When Mg7Ga4 (space group P-6m2) is calculated with DFT-r2SCAN, the cell volume (11 atoms) is 219.9 Å³.
When rhombohedral Zr₄Y₂C₅ClF (space group No. 160) is calculated with r2SCAN+rVV10, the unit cell volume (hexagonal axes) is 576.4 Å³ and the number of formula units Z is 3.